Computed values

According to r2SCAN+U, Zn2MnO3 [Cc] has a vibrational contribution to the entropy at 50 K of 11.4 J/(mol K), a vibrational contribution to the entropy at 100 K of 39.0 J/(mol K), a vibrational contribution to the entropy at 200 K of 91.8 J/(mol K), a vibrational contribution to the entropy at 298 K of 135.6 J/(mol K), a vibrational contribution to the entropy at 600 K of 228.6 J/(mol K) and a vibrational contribution to the entropy at 1000 K of 302.4 J/(mol K). According to r2SCAN meta-GGA, La₆Rh₂O [P2₁/c] has an energy above the ground-state hull of 33 meV atom⁻¹, a cohesive energy Ec of 5.22 eV atom⁻¹, a total density of states (TDOS) at EF of 0.81 per eV per atom, a band value of the electronic specific heat coefficient of 17.10 mJ/(mol K²) and a density of 7.00 g/cc. At the r2SCAN meta-GGA level, antiperovskite Sc₃SnC shows an orientation-averaged linear thermal expansion coefficient αL(300 K) of 8.202 ×10⁻⁶ K⁻¹, an overall Grueneisen parameter (T = 300 K) of 1.353, a heat capacity at 300 K under constant pressure of 110.50 J/(mol K) and an entropy at 298.15 K of 129.05 J/(mol K). At the r2SCAN meta-GGA level, Co2NiGe2 [Pmma] shows an energy above the ground-state hull of 29 meV atom⁻¹, a cohesive energy Ec of 4.49 eV atom⁻¹, a total density of states (TDOS) at EF of 0.46 per eV per atom, a band value of the electronic specific heat coefficient of 5.40 mJ/(mol K²) and a density of 8.71 g/cc. According to PBEsol+DMFT, ZrTiMoCo [P4mm] has an electronic heat capacity coefficient of 13.916 mJ/(mol K²). According to a learned potential, harmonic, on a structure that the potential relaxed and DFT didn't, La₂NiTiO₆ [P1̄] has a MLIP ratio of the top to the bottom of the first phonon gap (1 if gapless) of 1, a MLIP zero-point energy E_ZPE of 60.7 meV atom⁻¹ and a vibrational contribution to the entropy at T = 298 K (ML potential) of 209 J/(mol K). At the PBEsol+DMFT level, a HfTi₂Ga₂(100) slab [P4/mbm] (d_slab = 7.2 Å) shows an electronic heat capacity coefficient of 16.095 mJ/(mol K²). At the PBEsol+DMFT level, Fe2Mn [Immm] (remark: not the ground state) shows an electronic heat capacity coefficient of 25.515 mJ/(mol K²). At the r2SCAN meta-GGA level, Mg₂ZrAl [P4/mmm] shows an energy above the ground-state hull of 53 meV atom⁻¹, a cohesive energy Ec of 3.39 eV atom⁻¹, a total density of states (TDOS) at EF of 0.40 per eV per atom, a band value of the electronic specific heat coefficient of 3.80 mJ/(mol K²) and a density of 3.47 g/cc. At the r2SCAN+rVV10 level, non-crystalline hafnium tantalum germanium oxide (Ta/(Hf+Ta+Ge) = 0.18, Ge/(Hf+Ta+Ge) = 0.08) (remark: a learned potential made the glass) shows a S_vib at T = 300 K of 2.43 k_B per atom and a zero-point energy (ZPE) of 69.4 meV atom⁻¹. At the r2SCAN+U level, VMoO₂ [Pc] shows a heat capacity at constant volume (50 K) of 11.6 J/(mol K), a heat capacity at constant volume (100 K) of 32.4 J/(mol K), a heat capacity at constant volume (200 K) of 62.8 J/(mol K), a heat capacity at constant volume (298 K) of 78.8 J/(mol K), a heat capacity at constant volume (600 K) of 93.6 J/(mol K) and a heat capacity at constant volume (1000 K) of 97.6 J/(mol K). At the r2SCAN meta-GGA level, Y5AuZn2 [I4/mcm] shows an energy above the ground-state hull of 47 meV atom⁻¹, a cohesive energy Ec of 3.79 eV atom⁻¹, a total density of states (TDOS) at EF of 0.97 per eV per atom, a band value of the electronic specific heat coefficient of 18.32 mJ/(mol K²), a density of 6.26 g/cc and a SOC-corrected formation energy of -0.431 eV atom⁻¹. According to r2SCAN meta-GGA, sodium pentasulfide (Na2S5) [Pnma] has a heat capacity at constant volume (50 K) of 53.2 J/(mol K), a heat capacity at constant volume (100 K) of 102.9 J/(mol K), a heat capacity at constant volume (200 K) of 143.5 J/(mol K), a heat capacity at constant volume (298 K) of 158.2 J/(mol K), a heat capacity at constant volume (600 K) of 170.1 J/(mol K) and a heat capacity at constant volume (1000 K) of 172.9 J/(mol K). According to r2SCAN meta-GGA, Ni₄Ga₃ [R3̄] has an energy above the ground-state hull of 42 meV atom⁻¹, a cohesive energy Ec of 4.21 eV atom⁻¹, a total density of states (TDOS) at EF of 0.52 per eV per atom, a band value of the electronic specific heat coefficient of 8.61 mJ/(mol K²) and a density of 9.00 g/cc. According to r2SCAN meta-GGA, La₁₁Rh₄Ag₉ [Cmmm] has an energy above the ground-state hull of 28 meV atom⁻¹, a cohesive energy Ec of 4.23 eV atom⁻¹, a total density of states (TDOS) at EF of 0.89 per eV per atom, a band value of the electronic specific heat coefficient of 50.6 mJ/(mol K²) and a density of 7.86 g/cc. At the r2SCAN+rVV10 level, rocksalt scandium antimonide (ScSb) shows a vibrational contribution to the entropy at 50 K of 7.4 J/(mol K), a vibrational contribution to the entropy at 100 K of 24.4 J/(mol K), a vibrational contribution to the entropy at 200 K of 51.8 J/(mol K), a vibrational contribution to the entropy at 298 K of 70.2 J/(mol K), a vibrational contribution to the entropy at 600 K of 104.2 J/(mol K) and a vibrational contribution to the entropy at 1000 K of 129.4 J/(mol K). According to r2SCAN meta-GGA, Fe₂Pd₃Pt₃ [Pmmm] has an energy above the ground-state hull of 5 meV atom⁻¹, a cohesive energy Ec of 5.07 eV atom⁻¹, a total density of states (TDOS) at EF of 0.62 per eV per atom, a band value of the electronic specific heat coefficient of 11.76 mJ/(mol K²), a density of 14.51 g/cc and a SOC-corrected formation energy of -0.223 eV atom⁻¹. At the r2SCAN meta-GGA level, CaGaSi [P6₃/mmc] shows an energy above the ground-state hull of 2 meV atom⁻¹, a cohesive energy Ec of 3.73 eV atom⁻¹, a total density of states (TDOS) at EF of 0.32 per eV per atom, a band value of the electronic specific heat coefficient of 2.25 mJ/(mol K²) and a density of 3.56 g/cc. Experiment gives CaGaSi (phase not stated) a Sommerfeld coefficient of 3.9 mJ/(mol K²). At the r2SCAN meta-GGA level, FeSn₃ [Cmce] shows an energy above the ground-state hull of 160 meV atom⁻¹, a cohesive energy Ec of 3.45 eV atom⁻¹, a total density of states (TDOS) at EF of 0.41 per eV per atom, a band value of the electronic specific heat coefficient of 3.88 mJ/(mol K²), a density of 7.49 g/cc and a SOC-corrected formation energy of 0.162 eV atom⁻¹. According to r2SCAN meta-GGA, MgCuAuIn [F-43m] has an energy above the ground-state hull of 103 meV atom⁻¹, a cohesive energy Ec of 3.10 eV atom⁻¹, a total density of states (TDOS) at EF of 0.23 per eV per atom, a band value of the electronic specific heat coefficient of 2.20 mJ/(mol K²), a density of 9.64 g/cc and a SOC-corrected formation energy of -0.255 eV atom⁻¹. According to r2SCAN meta-GGA, Th3P4-type Nd₃S₄ has an energy above the ground-state hull of 39 meV atom⁻¹, a total density of states (TDOS) at EF of 0.69 per eV per atom, a band value of the electronic specific heat coefficient of 11.34 mJ/(mol K²) and a density of 5.88 g/cc. In the lab, Nd3S4 (I-43d) shows a density of 6.02 g/cm³ (x-ray). At the r2SCAN meta-GGA level, Ti₃Co₂₀B₆ [Fm3̄m] shows a vibrational contribution to the entropy at 50 K of 20 J/(mol K), a vibrational contribution to the entropy at 100 K of 128 J/(mol K), a vibrational contribution to the entropy at 200 K of 403 J/(mol K), a vibrational contribution to the entropy at 298 K of 626 J/(mol K), a vibrational contribution to the entropy at 600 K of 1088 J/(mol K) and a vibrational contribution to the entropy at 1000 K of 1444 J/(mol K). At the PBEsol+DMFT level, MgLaMn₂Al [I4̄m2] shows an electronic heat capacity coefficient of 43.885 mJ/(mol K²). At the r2SCAN, harmonic, at constant volume level, dinickel germanide (Ni2Ge) [P6̄2m] shows a harmonic heat capacity at 298 K by r2SCAN of 69.6 J/(mol K). At the r2SCAN meta-GGA level, K4P2S6·4H2O [P21/c] shows a heat capacity at constant volume (50 K) of 122 J/(mol K), a heat capacity at constant volume (100 K) of 240 J/(mol K), a heat capacity at constant volume (200 K) of 353 J/(mol K), a heat capacity at constant volume (298 K) of 413 J/(mol K), a heat capacity at constant volume (600 K) of 482 J/(mol K) and a heat capacity at constant volume (1000 K) of 521 J/(mol K). At the r2SCAN meta-GGA level, ScBe₅ [P6/mmm] shows an energy above the ground-state hull of 0.0 meV atom⁻¹, a cohesive energy Ec of 4.05 eV atom⁻¹, a total density of states (TDOS) at EF of 0.24 per eV per atom, a band value of the electronic specific heat coefficient of 3.36 mJ/(mol K²) and a density of 2.39 g/cc. In experiments on ScBe5 (P6/mmm), the density is 2.381 g/cm³ (X-ray density). At the r2SCAN+U level, Y₃MoO₆ [R3̄] shows a heat capacity at constant volume (50 K) of 23 J/(mol K), a heat capacity at constant volume (100 K) of 77 J/(mol K), a heat capacity at constant volume (200 K) of 159 J/(mol K), a heat capacity at constant volume (298 K) of 199 J/(mol K), a heat capacity at constant volume (600 K) of 235 J/(mol K) and a heat capacity at constant volume (1000 K) of 244 J/(mol K). At the r2SCAN+U level, quadruple perovskite TmCu₃Mn₄O₁₂ shows an energy above the ground-state hull of 17 meV atom⁻¹, a total density of states (TDOS) at EF of 0.17 per eV per atom, a band value of the electronic specific heat coefficient of 8.0 mJ/(mol K²), a density of 6.76 g/cc and a total magnetic moment μ_tot excluding 4f electrons of 10.00 μB per formula unit. At the r2SCAN+U level, BaYCo₂O₅ [P1] shows a vibrational contribution to the entropy at 50 K of 15.3 J/(mol K), a vibrational contribution to the entropy at 100 K of 55.8 J/(mol K), a vibrational contribution to the entropy at 200 K of 141.3 J/(mol K), a vibrational contribution to the entropy at 298 K of 210.6 J/(mol K), a vibrational contribution to the entropy at 600 K of 351.9 J/(mol K) and a vibrational contribution to the entropy at 1000 K of 462.6 J/(mol K). According to r2SCAN meta-GGA, ScZr₂Ru [Imm2] has an energy above the ground-state hull of 37 meV atom⁻¹, a cohesive energy Ec of 5.77 eV atom⁻¹, a total density of states (TDOS) at EF of 0.64 per eV per atom, a band value of the electronic specific heat coefficient of 6.04 mJ/(mol K²) and a density of 6.76 g/cc. At the r2SCAN meta-GGA level, NiIn with 4 of 12 Ni atoms replaced by Cu shows a volume change on formation from the elements of -6.26 %, a heat of formation (ΔH_form) of -0.1838 eV/atom and an energy with respect to the most stable combination of other phases of 0.0020 eV/atom. At the r2SCAN meta-GGA level, CaAg₄Al₈Si [P4mm] shows an energy above the ground-state hull of 21 meV atom⁻¹, a cohesive energy Ec of 3.48 eV atom⁻¹, a total density of states (TDOS) at EF of 0.27 per eV per atom, a band value of the electronic specific heat coefficient of 8.8 mJ/(mol K²) and a density of 4.50 g/cc.